formula, space group, system, method, result
AsBaCu, P-6m2, -, r2SCAN+rVV10, conduction-band density-of-states effective mass 10 m₀; N_c at 300 K 8.1e+20 cm^-3; splitting between the lowest and second-lowest conduction bands 1.47 eV; effective hole mass 0.27 m₀; density-of-states mass m_d* for holes 0.53 m₀; valence-band effective DOS at 300 K 9.7e+18 cm^-3
Ni2ScSn2Zr, R3m, -, DFT (r2SCAN), theoretical energy gap including spin-orbit interaction 0.00 eV
AuNbPt, Cmcm, -, DFT (r2SCAN), Nb 4d partial density of states at the Fermi level per eV per Nb atom 0.96; Pt 5d partial density of states at the Fermi level per eV per Pt atom 0.38; Au 5d partial density of states at the Fermi level per eV per Au atom 0.097
SrCaLaSbO6, Pc, electrons, r2SCAN+SOC, Seebeck coefficient at 900 K and a carrier concentration of 1e+18 cm⁻³ -608 μV K⁻¹; Seebeck coefficient at 900 K and a carrier concentration of 1e+19 cm⁻³ -410 μV K⁻¹; Seebeck coefficient at 900 K and a carrier concentration of 1e+20 cm⁻³ -225 μV K⁻¹; Seebeck coefficient at 900 K and a carrier concentration of 1e+21 cm⁻³ -91 μV K⁻¹